Simulation summary

| Formula | Space group | Case | Functional | Lowest zone-centre optic mode frequency (negative when imaginary) [1/cm] |
|---|---|---|---|---|
| Cd3Al3Sb3SO2 | No. 8 | - | GGA-PBEsol | 46.90 |
| Al2Se2S | No. 8 | at the lattice parameters of Ga2Se2S | MACE-MPA-0+D3(BJ) (machine-learned potential) | 47.28 |